Formula  Symmetry  Functional  Result
rhombohedral Ho3Mn2Ni7  #166  r2SCAN meta-GGA  volume of the conventional unit cell (hexagonal axes, Z = 3) 526.3 Å³
InAu2Bi  Pmmn  r2SCAN meta-GGA  volume of the unit cell 192.6 Å³; number of atoms in the cell 8
tetragonal MgCdTe2  #123  PET-OMAD-S (machine-learned potential)  unit-cell volume (4 atoms) 105.5 Å³
α-germanium  -  PET-MAD-S 1.6 (machine-learned potential)  unit cell volume 184.1 Å³; number of atoms in the cell 8
Y2NiZn  P21/m  r2SCAN meta-GGA  unit-cell volume (8 atoms) 172.8 Å³; volume per atom 21.60 Å³
monoclinic AgMn2S4  #10  r2SCAN meta-GGA  cell volume V (Z = 1) 134.3 Å³; volume per atom 19.18 Å³
orthorhombic SrMgGe  #62  r2SCAN meta-GGA  unit cell volume 309.2 Å³; number of atoms in the cell 12; volume per atom 25.77 Å³
orthorhombic TlBa2FeO5  #36  r2SCAN+U  unit cell volume 589.7 Å³; number of formula units Z 4